DFT-r2SCAN gives MgUB$_{2}$O$_{7}$ (space group Pbcm) a mean on site force constant (Mg) of 162 N/m, a mean on site force constant (U) of 740 N/m, a mean on site force constant (B) of 644 N/m and a mean on site force constant (O) of 333 N/m.

DFT-r2SCAN gives Mg$_{3}$SbN (space group Pm$\bar{3}$m) a mean on site force constant (Mg) of 98 N/m, a mean on site force constant (Sb) of 108 N/m and a mean on site force constant (N) of 159 N/m.

DFT-r2SCAN predicts that alpha-AgVO$_{3}$ has a mean on site force constant (Ag) of 64 N/m, a mean on site force constant (V) of 722 N/m and a mean on site force constant (O) of 229 N/m.

DFT-r2SCAN predicts that Y2(CO3)3 (space group I213) has a mean on site force constant (Y) of 211 N/m, a mean on site force constant (C) of 952 N/m and a mean on site force constant (O) of 422 N/m.

DFT-r2SCAN predicts that In$_{2}$HfO$_{5}$ (space group Pnma) has a mean on site force constant (In) of 196 N/m, a mean on site force constant (Hf) of 487 N/m and a mean on site force constant (O) of 201 N/m.

DFT-r2SCAN gives RbPO2F2 (space group Pnma) a mean on site force constant (Rb) of 33 N/m, a mean on site force constant (P) of 1103 N/m, a mean on site force constant (O) of 385 N/m and a mean on site force constant (F) of 216 N/m.

r²SCAN+rVV10 gives HgZnTe$_{2}$ (space group P$\bar{4}$m2) a mean on site force constant (Hg) of 68 N/m, a mean on site force constant (Zn) of 79 N/m and a mean on site force constant (Te) of 114 N/m.

r²SCAN+U gives BaPr$_{2}$NiO$_{5}$ (space group Immm) a mean on site force constant (Ba) of 65 N/m, a mean on site force constant (Pr) of 244 N/m, a mean on site force constant (Ni) of 209 N/m and a mean on site force constant (O) of 134 N/m.

DFT-r2SCAN predicts that sellaite (MgF$_{2}$) has a mean on site force constant (Mg) of 200 N/m and a mean on site force constant (F) of 129 N/m.

DFT-r2SCAN gives BaMg$_{2}$Hf$_{2}$O$_{7}$ (space group I4/mmm) a mean on site force constant (Ba) of 95 N/m, a mean on site force constant (Mg) of 159 N/m, a mean on site force constant (Hf) of 385 N/m and a mean on site force constant (O) of 188 N/m.

DFT-r2SCAN predicts that Lu$_{2}$Zr$_{2}$O$_{7}$ (space group C2/m) has a mean on site force constant (Lu) of 244 N/m, a mean on site force constant (Zr) of 474 N/m and a mean on site force constant (O) of 203 N/m.

r²SCAN+rVV10 predicts that Pt$_{2}$VS$_{6}$ (space group P$\bar{1}$) has a mean on site force constant (Pt) of 338 N/m, a mean on site force constant (V) of 165 N/m and a mean on site force constant (S) of 160 N/m.

DFT-r2SCAN gives B$_{6}$P (space group R$\bar{3}$m) a mean on site force constant (B) of 372 N/m and a mean on site force constant (P) of 400 N/m.

DFT-r2SCAN gives FrK$_{4}$F$_{5}$ (space group C2/m) a mean on site force constant (Fr) of 52 N/m, a mean on site force constant (K) of 44 N/m and a mean on site force constant (F) of 38 N/m.

DFT-r2SCAN predicts that Sr$_{5}$V$_{3}$O$_{13}$ (space group P6$_{3}$/m) has a mean on site force constant (Sr) of 108 N/m, a mean on site force constant (V) of 836 N/m and a mean on site force constant (O) of 218 N/m.

DFT-r2SCAN gives CaNbF6 (space group C2/m) a mean on site force constant (Ca) of 148 N/m, a mean on site force constant (Nb) of 549 N/m and a mean on site force constant (F) of 99 N/m.

DFT-r2SCAN gives Ba2CaPd3O6 (space group Fmmm) a mean on site force constant (Ba) of 73 N/m, a mean on site force constant (Ca) of 159 N/m, a mean on site force constant (Pd) of 360 N/m and a mean on site force constant (O) of 164 N/m.

DFT-r2SCAN predicts that LaNi2Al5 (space group Immm) has a mean on site force constant (La) of 90 N/m, a mean on site force constant (Ni) of 148 N/m and a mean on site force constant (Al) of 124 N/m.

DFT-r2SCAN gives La$_{2}$ZrO$_{5}$ (space group Pnma) a mean on site force constant (La) of 189 N/m, a mean on site force constant (Zr) of 351 N/m and a mean on site force constant (O) of 150 N/m.

DFT-r2SCAN predicts that BaB$_{4}$O$_{7}$ (space group Pmn2$_{1}$) has a mean on site force constant (Ba) of 138 N/m, a mean on site force constant (B) of 485 N/m and a mean on site force constant (O) of 403 N/m.

r²SCAN+rVV10 gives Cu2HgSnTe2S2 (space group Fmm2) a mean on site force constant (Cu) of 60 N/m, a mean on site force constant (Hg) of 63 N/m, a mean on site force constant (Sn) of 165 N/m, a mean on site force constant (Te) of 129 N/m and a mean on site force constant (S) of 112 N/m.

DFT-r2SCAN gives BaSrMg2F8 (space group I-4) a mean on site force constant (Ba) of 140 N/m, a mean on site force constant (Sr) of 128 N/m, a mean on site force constant (Mg) of 222 N/m and a mean on site force constant (F) of 95 N/m.

DFT-r2SCAN gives NaSbO$_{2}$ (space group C2/c) a mean on site force constant (Na) of 44 N/m, a mean on site force constant (Sb) of 323 N/m and a mean on site force constant (O) of 170 N/m.

r²SCAN+rVV10 predicts that RbLaSeS (space group R3m) has a mean on site force constant (Rb) of 34 N/m, a mean on site force constant (La) of 119 N/m, a mean on site force constant (Se) of 75 N/m and a mean on site force constant (S) of 72 N/m.